formula & space group & theory & remark & result \\
\hline
CoPt4Ni3 & I4/mmm, tetragonal & EAM (force field) & - & unit cell volume (Z = 2) 202.9 Å³ \\
HfNi2Si2 & I4/mmm, tetragonal & SG4 & - & unit cell volume (Z = 2) 132.3 Å³ \\
chalcopyrite ZnSnAs2 & - & r2SCAN+rVV10 & - & unit cell volume 399.5 Å³; number of formula units Z 4 \\
U3WN8 & Pm-3m & r2SCAN meta-GGA & - & unit cell volume (12 atoms) 138.3 Å³ \\
HfAuPtZn & F-43m, cubic & MACE-MPA-0 (machine-learned potential) & - & unit cell volume (16 atoms) 275.8 Å³; volume per atom 17.24 Å³ \\
NiFe & Pm-3m, cubic & GGA-PBE & - & unit cell volume 23.22 Å³; number of formula units Z 1; volume per atom 11.61 Å³ \\
Hf2ZrS6 & Cm, monoclinic & GGA-PBEsol & - & unit cell volume 392.9 Å³; number of formula units Z 2 \\
Cd6S5Se & C222 & Stillinger-Weber (force field) & - & unit cell volume (24 atoms) 607.0 Å³ \\
CsLaP4O12 & P21 & PBE0 & - & unit cell volume (36 atoms) 598.3 Å³; volume per atom 16.62 Å³ \\
Sc2GeSi2 & Pmmn, orthorhombic & r2SCAN meta-GGA & - & unit cell volume 179.2 Å³; number of formula units Z 2; volume per atom 17.92 Å³ \\
orthorhombic I & - & BLYP & it relaxed far from the starting structure & unit cell volume (8 atoms) 843.6 Å³; volume per atom 105.5 Å³ \\
cristobalite-type BAsO4 & I-4, tetragonal & SevenNet-0+D3(BJ) (machine-learned potential) & - & unit cell volume (Z = 2) 139.9 Å³ \\